Calculated properties

At the r2SCAN+rVV10 level, TlAg3HfS4 (P-43m) shows an energy above hull of 91 meV/atom, a cohesive energy of 4.08 eV/atom, a density of 5.77 g/cm³ and a formation energy with spin-orbit coupling of -0.635 eV/atom.
According to r²SCAN, NbPd2Sn2Y (Pmn2_1) has an energy above hull of 30 meV/atom, a cohesive energy of 4.89 eV/atom, a density of 8.03 g/cm³ and a formation energy with spin-orbit coupling of -0.677 eV/atom.
At the r²SCAN level, F6KNaPu (P-31c) shows an energy above hull of 95 meV/atom, a cohesive energy of 4.65 eV/atom, a density of 4.18 g/cm³ and a formation energy with spin-orbit coupling of -3.506 eV/atom.
According to r2SCAN+U, Fe5O7F3 (Pmn21) has an energy above hull of 101 meV/atom and a density of 4.68 g/cm³.
At the r2SCAN+rVV10 level, CdKLiSe2 (P3m1) shows an energy above hull of 0.0 meV/atom, a cohesive energy of 3.04 eV/atom and a density of 4.09 g/cm³.
At the r2SCAN+U level, HfMnO6Ta (P4_2nm) shows an energy above hull of 39 meV/atom, a density of 8.07 g/cm³ and a formation energy with spin-orbit coupling of -3.067 eV/atom.
At the r²SCAN level, O6PbRb2Se2 (R-3m) shows an energy above hull of 0.0 meV/atom, a cohesive energy of 3.78 eV/atom, a density of 5.02 g/cm³ and a formation energy with spin-orbit coupling of -1.342 eV/atom.
According to r2SCAN+rVV10, C13H12Cl2N4OS (P-1) has an energy above hull of 348 meV/atom, a cohesive energy of 4.78 eV/atom and a density of 1.66 g/cm³.
According to r2SCAN+U+rVV10, C2H18CoN2O12S2 (P-1) has an energy above hull of 50 meV/atom and a density of 2.09 g/cm³.
According to r²SCAN, Mg2BN2Br (C2/c) has an energy above hull of 6 meV/atom, a cohesive energy of 4.69 eV/atom and a density of 3.00 g/cm³. In the lab, Mg2BN2Br (monoclinic) shows a density of 3.004 g/cm³ (powder, X-ray density).
At the r²SCAN level, EuF6Na3 (R-3) shows an energy above hull of 74 meV/atom, a cohesive energy of 4.38 eV/atom and a density of 3.64 g/cm³.
At the r2SCAN+rVV10 level, Cs3Dy2Te6Y (C2/m) (remark: 4f levels left out) shows an energy above hull of 2 meV/atom, a density of 5.64 g/cm³ and a formation energy with spin-orbit coupling of -1.652 eV/atom.
At the r2SCAN+rVV10 level, AsI6KTl2 (R3) shows an energy above hull of 72 meV/atom, a cohesive energy of 2.38 eV/atom, a density of 5.10 g/cm³ and a formation energy with spin-orbit coupling of -0.600 eV/atom.
According to r2SCAN+U, CrGaMn2O6 (P1) has an energy above hull of 60 meV/atom and a density of 5.45 g/cm³.
According to r2SCAN+U, Fe7Mg2O12 (C2/c) has an energy above hull of 0.0 meV/atom and a density of 4.72 g/cm³.
At the r2SCAN+U level, BiCu3Cr4O12 (Im-3) shows an energy above hull of 1 meV/atom, a density of 6.81 g/cm³ and a formation energy with spin-orbit coupling of -1.645 eV/atom.
According to r2SCAN+rVV10, C4H7InO5 (Cmcm) has an energy above hull of 113 meV/atom, a cohesive energy of 4.61 eV/atom and a density of 2.40 g/cm³.
At the r2SCAN+rVV10 level, ordered W0.25Mo0.75Se0.5S1.5 (P-6m2) shows an energy above hull of 10 meV/atom, a cohesive energy of 5.09 eV/atom, a density of 6.09 g/cm³ and a formation energy with spin-orbit coupling of -0.896 eV/atom.
According to r2SCAN+U, Rb2CeCoO4 (I-4) has an energy above hull of 99 meV/atom and a density of 4.73 g/cm³.
At the r2SCAN+U level, CaO4Ti2 (Cmcm) shows an energy above hull of 0.0 meV/atom and a density of 4.28 g/cm³.
At the r2SCAN+rVV10 level, C6H4N2O6 (P2_1/c) shows an energy above hull of 518 meV/atom, a cohesive energy of 4.90 eV/atom and a density of 1.92 g/cm³.
According to r2SCAN+U, CrO8P2Ra (C2/m) has an energy above hull of 5 meV/atom, a density of 4.73 g/cm³ and a formation energy with spin-orbit coupling of -2.659 eV/atom.
At the r2SCAN+rVV10 level, C18H13NO2 (P-1) shows an energy above hull of 215 meV/atom, a cohesive energy of 5.36 eV/atom and a density of 1.45 g/cm³.
At the r²SCAN level, Cl2Lu2O7Ta2 (C2/m) shows an energy above hull of 27 meV/atom, a cohesive energy of 6.84 eV/atom, a density of 8.27 g/cm³ and a formation energy with spin-orbit coupling of -3.218 eV/atom.